Simulation summary

Formula & System & Theory & Remark & Schottky barrier height change for electrons relative to the clean interface [eV] \\
\hline
Si(111)/TiSi(001) heterointerface with P atoms occupying Si sites & 0.49×10¹⁴ per cm² & DFT-r2SCAN & an idealized interface; this method failed its lab check & -0.03 \\
antimony replacing silicon at the interface between TiN(001) and Si(001) & 1.35×10¹⁴ per cm² & DFT-HSE06 & a nearly equal site gives another shift; a coarse k-mesh; a lone dopant may differ; an idealized interface; the same calculation in r2SCAN failed its lab check & 0.22 \\
Si(001)/NiSi(212) heterointerface with Bi atoms occupying Si sites & 1.69×10¹⁴ per cm² & DFT-r2SCAN & a lone dopant may differ; an idealized interface; this method failed its lab check & -0.18 \\
Pt_Sc substitutional defect at the interface between ScSi(010) and Si(001) & 1.69×10¹⁴ per cm² & DFT-r2SCAN & another sort of site lies lower; the Fermi level reaches a band edge; an idealized interface; this method failed its lab check & 0.11 \\
Si→Sb substitution at the CoSi2/Si(111) interface (type A) & 1.95×10¹⁴ per cm² & DFT-r2SCAN & an idealized interface; this method failed its lab check & -0.12 \\
Be-for-Ga/In substitution at the TiN(001)/In0.5Ga0.5As(001) heterointerface & 1.44×10¹⁴ per cm² & DFT-r2SCAN & the Fermi level reaches a band edge; includes band bending; an idealized interface; this method failed its lab check on Si and Ge & 0.66 \\
antimony replacing germanium at the interface between NiGe(001) and Ge(001) & 1.03×10¹⁴ per cm² & DFT-HSE06 & the Fermi level reaches a band edge; a coarse k-mesh; an idealized interface; the same calculation in r2SCAN failed its lab check & -0.02 \\
C54-TiSi2(311)/Si(111) interface with interstitial O & 0.43×10¹⁴ per cm² & DFT-r2SCAN & an idealized interface; this method failed its lab check & -0.02 \\
hydrogen at an interfacial interstitial position in the NiSi(001)/Si(001) contact & 1.12×10¹⁴ per cm² & DFT-r2SCAN & an idealized interface; this method failed its lab check & -0.01 \\
Si(111)/TiSi(001) heterointerface with B atoms occupying Si sites & 1.95×10¹⁴ per cm² & DFT-r2SCAN & another sort of site lies lower; a lone dopant may differ; an idealized interface; this method failed its lab check & 0.41 \\